Simulation summary

We ran G0W0 from r2SCAN (with r2SCAN's spin-orbit coupling added) on CsGa$_{3}$ (I$\bar{4}$m2, #119) and found that its minimum vertical band gap from one-shot GW with spin-orbit coupling is 0.72 eV and its calculated difference between the direct and fundamental band gaps (G0W0+SOC) is 0.24 eV.
When (H$_{3}$O)MgAlF$_{6}$ (Ima2, #46) is calculated with G0W0 from r2SCAN, the minimum vertical band gap from one-shot GW with spin-orbit coupling is 12.70 eV and the calculated difference between the direct and fundamental band gaps (G0W0+SOC) is 0.24 eV.
When TeSeO$_{4}$ (P2$_{1}$, #4) is calculated with G0W0 from r2SCAN (with r2SCAN's spin-orbit coupling added), the minimum vertical band gap from one-shot GW with spin-orbit coupling is 4.51 eV and the calculated difference between the direct and fundamental band gaps (G0W0+SOC) is 0.28 eV.
We ran G0W0 from r2SCAN (with r2SCAN's spin-orbit coupling added) on KAuI2 (C2/m) and found that its minimum vertical band gap from one-shot GW with spin-orbit coupling is 4.88 eV and its calculated difference between the direct and fundamental band gaps (G0W0+SOC) is 0.36 eV.
We ran G0W0 from r2SCAN (with r2SCAN's spin-orbit coupling added) on KAsH$_{2}$ (P2$_{1}$, #4) and found that its minimum vertical band gap from one-shot GW with spin-orbit coupling is 4.09 eV and its calculated difference between the direct and fundamental band gaps (G0W0+SOC) is 0.02 eV.
We ran G0W0 from r2SCAN (with r2SCAN's spin-orbit coupling added) on SrHgHf2O6 (R32) and found that its minimum vertical band gap from one-shot GW with spin-orbit coupling is 3.41 eV and its calculated difference between the direct and fundamental band gaps (G0W0+SOC) is 0.00 eV.
We ran G0W0 from r2SCAN (with r2SCAN's spin-orbit coupling added) on BaBeSi2O6 (P1) and found that its minimum vertical band gap from one-shot GW with spin-orbit coupling is 8.92 eV and its calculated difference between the direct and fundamental band gaps (G0W0+SOC) is 0.23 eV.